When GaRuO4 (space group P21/c) is calculated with r2SCAN and PBEsol+U, the strongest infrared line is 572 cm-1, the strongest infrared line's intensity is 2075 km/mol, the total infrared intensity is 10339 km/mol and the highest polar longitudinal frequency is 729 cm-1.

When Ge on Al's site next to Zn on Al's site in wurtzite AlN (space group P63mc) is calculated with r2SCAN, the binding energy (positive if they attract) (Ge_Al(+1) + Zn_Al(0) → Ge_Al–Zn_Al(+1)) is 0.11 eV, the binding energy (positive if they attract) (Ge_Al(+1) + Zn_Al(-1) → Ge_Al–Zn_Al(0)) is 0.60 eV and the binding energy (positive if they attract) (Ge_Al(-1) + Zn_Al(-1) → Ge_Al–Zn_Al(-2)) is -0.26 eV.

We ran r2SCAN+U on CuMn₂O₄ (space group P2₁/c) (remark: the magnetic order is undecided) and found that its magnetic moment is 0.0 μB per atom.

We ran r2SCAN on Zr₂ON₂ (space group P1) and found that its elastic constant (C24) is -0.5 GPa, its elastic constant (C25) is -0.5 GPa, its elastic constant (C26) is -6.6 GPa, its elastic constant (C34) is -0.3 GPa, its elastic constant (C35) is -1.3 GPa and its elastic constant (C36) is 7.9 GPa.

When Rb4B9S9 (space group P-1) is calculated with r2SCAN, the elastic constant (C45) is -2.0 GPa, the elastic constant (C46) is 0.7 GPa and the elastic constant (C56) is -0.7 GPa.

When AgAlS₂ (space group Pna2₁) is calculated with r2SCAN, the hole mass (along a) is 1.6 m_e, the hole mass (along c) is 2.7 m_e and the hole mass (along b) is 4.7 m_e.

When LaAuS2 (space group Pnnm) is calculated with r2SCAN+rVV10 (remark: without LO-TO splitting), the highest zone-center phonon is 341 cm⁻¹.

When K₂SrTiO₄ (space group Pmn2₁) is calculated with r2SCAN, the r2SCAN gap without the coupling is 3.90 eV.

We ran HSE06+SOC on BaAuSe₃ (space group P2₁/m) and found that its undoped conductivity over relaxation time (third, 300 K) is 0.92 ×10¹⁸ per Ω m s, its undoped conductivity over relaxation time (third, 600 K) is 0.94 ×10¹⁸ per Ω m s and its undoped conductivity over relaxation time (third, 900 K) is 1.0 ×10¹⁸ per Ω m s.

When BaLaGaO₄ (space group P2₁/m) is calculated with r2SCAN, the electron effective mass is 0.78 electron masses.

When a F_S center in Ag₂MgGeS₄ (space group I4̄) (in the growth that favours it most) is calculated with r2SCAN with HSE06 band edges (remark: further charges may be stable), the formation energy with Fermi level at valence band top (charge +1) is 0.53 eV and the formation energy with Fermi level at valence band top (charge -1) is 3.65 eV.

When CdI2-type MnI₂ is calculated with r2SCAN0, the formation energy is -1.1 eV per atom. When it is measured, the formation enthalpy is -248 kJ/mol, or -0.8568 eV/atom (298 K).

When YScPd2Ga2 (space group P-3m1) is calculated with r2SCAN, the field gradient Vzz (Pd) is 13.1 ×10²¹ V/m², the field gradient's asymmetry (Pd) is 0.00, the quadrupole coupling size (Pd) is 210 MHz, the highest NQR line (Pd) is 62.9 MHz, the field gradient Vzz (Ga) is 13.5 ×10²¹ V/m² and the field gradient's asymmetry (Ga) is 0.00.

When MgPd₂Au₈ (space group Immm) is calculated with r2SCAN, the mean Bader charge (Mg) is 1.66 e, the mean Bader charge (Pd) is 0.06 e and the mean Bader charge (Au) is -0.22 e.

We ran HSE06 on Zr2MoPd (space group P4/mmm) (on the lattice of Ti2MoPd) and found that its lowest optical phonon at the zone centre (negative if imaginary) is 111.5 cm⁻¹.

We ran PBEsol on BeZnTe₂ (space group R3m) (+1.5% biaxial strain in the (0001) plane) and found that its energy relative to the unstrained cell is 3.814 meV/atom and its mean in-plane stress, positive in tension is 1.656 GPa.

When LaCoTeO₆ (space group P312) is calculated with r2SCAN+U, the mean phonon frequency (La) is 121 cm-1, the mean phonon frequency (Co) is 344 cm-1, the mean phonon frequency (Te) is 260 cm-1 and the mean phonon frequency (O) is 469 cm-1.

When conduction electrons in low-temperature argyrodite Li₆AsS₅I is calculated with HSE06+SOC, the Seebeck coefficient at 600 K (doping 1e+18 per cm³) is -445 μV/K and the Seebeck coefficient at 600 K (doping 1e+19 per cm³) is -252 μV/K.

We ran r2SCAN on LiIn₂Se₃I (space group Cm) and found that its formation energy is -0.9 eV per atom.

When RbHg₂ScF₈ (space group P1̄) is calculated with r2SCAN, the energy above hull is 77 meV/atom, the cohesive energy is 3.74 eV/atom, the density is 5.62 g/cm³ and the formation energy with spin-orbit coupling is -2.672 eV/atom.

We ran r2SCAN on LaNiZn (space group P-62m) and found that its plasma energy is 3.6 eV, its root mean square Fermi speed is 0.36 ×10⁶ m/s, its states of both spins at Fermi level is 0.78 per eV per atom, its electron phonon coupling lambda is 0.92, its transport electron phonon coupling is 0.91 and its phonon energy below which half of the transport coupling lies is 9.3 meV.

When LiSm₂OsO₆ (space group P2₁/c) is calculated with r2SCAN, the field gradient Vzz (Li) is -0.077 ×10²¹ V/m², the field gradient's asymmetry (Li) is 0.64, the quadrupole coupling size (Li) is 0.074 MHz and the highest NQR line (Li) is 0.040 MHz.

When a two-dimensional (2D) nanosheet of PdV₂S₂Se₄ (space group C2/m) (1 layer) is calculated with HSE06 (remark: doubtful), the work function is 5.4 eV.

We ran r2SCAN shifted to the HSE06 gap on BaMgBe2F8 (space group C2/m) and found that its refractive index at 589 nm (along a) is 1.38, its refractive index at 589 nm (along b) is 1.39 and its refractive index at 589 nm (perpendicular to the ab plane) is 1.40.